r2SCAN+rVV10 run on a-HfO2-Al2O3-La2O3 (molar ratio 85.1:10.3:4.6) (remark: a learned potential made the glass) finished: optical relative permittivity ε_opt = 4.17, εs = 20.5
r2SCAN+rVV10 run on amorphous Zr90Hf10 oxide (remark: a learned potential made the glass) finished: optical relative permittivity ε_opt = 4.76, εs = 23.7
r2SCAN+rVV10 run on a-La2O3-SiO2 (molar ratio 41.8:58.2) (remark: a learned potential made the glass) finished: optical relative permittivity ε_opt = 3.49, εs = 17.2
r2SCAN+rVV10 run on amorphous Si65Al30Y5 oxynitride with 55% N (remark: a learned potential made the glass) finished: optical relative permittivity ε_opt = 3.43, εs = 8.79
r2SCAN+rVV10 run on amorphous Hf60Zr28Ti12 oxide (remark: a learned potential made the glass) finished: optical relative permittivity ε_opt = 4.67, εs = 21.7
r2SCAN+rVV10 run on a-SiO2-P2O5 (molar ratio 87:13) (remark: a learned potential made the glass) finished: optical relative permittivity ε_opt = 2.23, εs = 4.22
r2SCAN+rVV10 run on a-HfO2-La2O3 (molar ratio 92.5:7.5) (remark: a learned potential made the glass) finished: optical relative permittivity ε_opt = 4.33, εs = 20.7
r2SCAN+rVV10 run on a-Si0.61Y0.39O1.16N0.43 (remark: a learned potential made the glass) finished: optical relative permittivity ε_opt = 3.40, εs = 10.8